Computed values

At the PET-OMat-S (machine-learned potential) level, WTi2SiC4 [P3m1] shows a bulk elastic modulus of 180 GPa.

According to DFT-r2SCAN, Ru4AlSi3 [I4/mmm] has a bulk elastic modulus of 269 GPa.

According to DFT-r2SCAN, Sc2GaSn [P21/m] has a bulk elastic modulus of 80 GPa.

At the DFT-r2SCAN level, TiV2Mn [Immm] shows a bulk elastic modulus of 191 GPa.

According to DFT-r2SCAN, ordered FeSn0.5Ge0.5 [Fm-3m] has a bulk elastic modulus of 184 GPa.

At the DFT-r2SCAN level, Pr3Ru2O8 [P4/mmm] shows a bulk elastic modulus of 139 GPa.

At the PET-OMat-S (machine-learned potential) level, Ba4PtNi [C2/m] shows a bulk elastic modulus of 12 GPa.

According to DFT-r2SCAN, MoPt3 [Pm-3m] has a bulk elastic modulus of 267 GPa.

According to N12, Ca2AuP [R3m] has a bulk elastic modulus of 40 GPa.

At the PET-MAD-S 1.6+D3(BJ) (machine-learned potential) level, Po2As2Se [R-3m] shows a bulk elastic modulus of 41 GPa.

According to DFT-r2SCAN, Mg2MnGaN4 [Pmn21] has a bulk elastic modulus of 156 GPa.

According to DFT-r2SCAN, LaSiF [Cmcm] has a bulk elastic modulus of 92 GPa.

According to DFT-r2SCAN, Ni2Nb9S6 [P-62m] has a bulk elastic modulus of 126 GPa.

At the r2SCAN+rVV10 level, SrCaNi3 [P3m1] shows a bulk elastic modulus of 44 GPa.

According to DFT-PBEsol, In [P63/mmc] (P63/mmc before relaxation) has a bulk elastic modulus of 44 GPa. In the lab, In (tetragonal, I4/mmm) shows a bulk modulus of 41.6 GPa (single crystal, 298 K, Reuss value from single-crystal elastic constants).

At the DFT-PBEsol level, TaCrB2 [Amm2] shows a bulk elastic modulus of 302 GPa.